C17H17ClN2O3 (space group P-1, #2), V_Cl; DFT-HSE06; (0/−) defect level above the top of the valence band: 2.40 eV; (0/−) defect level below the bottom of the conduction band: 1.08 eV
vanadium silver gallium carbide V4AgGaC2 (space group P-6m2, #187), P_C, 1-in-8 replacement; DFT-r2SCAN; lattice parameter a: 2.965 Å; lattice constant c: 13.17 Å; mean distance between the dopant and its 6 nearest neighbours: 2.191 Å; change in cell volume per atom: 3.332 %
half-Heusler BiPtSc(110) surface, outermost layer BiPtSc, subsurface BiPtSc; DFT-r2SCAN; displacement of surface scandium atoms away from the middle of the slab: -0.19 Å; displacement of surface platinum atoms away from the middle of the slab: -0.21 Å; displacement of surface bismuth atoms away from the middle of the slab: 0.27 Å
Fe4CoPdAu2 (space group I4/mmm); DFT-r2SCAN (remark: doubtful: it includes the strain energy of another functional's geometry); E_f: 0.1 eV/atom